We ran evGW0 from r²SCAN on BaMgH₂F₂ [No. 36] and found that its minimum direct band gap (evGW0) is 5.69 eV.